DFT results

We ran PET-MAD-S 1.6+D3(BJ) (machine-learned potential) on S1 Sc2 Se2 (Immm) and found that its unit cell volume is 227.0 Å³, its number of atoms in the cell is 10 and its volume per atom is 22.70 Å³. We ran r2SCAN meta-GGA on PdNiP (palladium nickel phosphide) (P4/nmm) and found that its unit cell volume (Z = 2) is 76.99 Å³. When MoAs₂ (molybdenum arsenide) (P6₃/mmc) is calculated with r²SCAN-L, the unit cell volume is 116.3 Å³, the number of atoms in the cell is 6 and the volume per atom is 19.39 Å³. We ran r2SCAN meta-GGA on YInAlN₃ (yttrium indium aluminum nitride) (P3m1) and found that its unit cell volume (6 atoms) is 71.05 Å³. When Hg4 Se4 Te1 Zn1 (Imm2) is calculated with r2SCAN meta-GGA, the unit cell volume is 587.5 Å³ and the number of formula units Z is 2. We ran r²SCAN+rVV10 on Bi₂CuAlS₅ (bismuth copper aluminum sulfide) (Cmc2₁) and found that its unit cell volume (Z = 16) is 3168 Å³. When RbAlBiH (P3m1) is calculated with HISS+SOC, the unit cell volume (Z = 1) is 112.1 Å³. When the Sr-Ca-Rh compound Sr₃Ca₂Rh₂ (C2/m) is calculated with r2SCAN meta-GGA, the unit cell volume (14 atoms) is 451.9 Å³.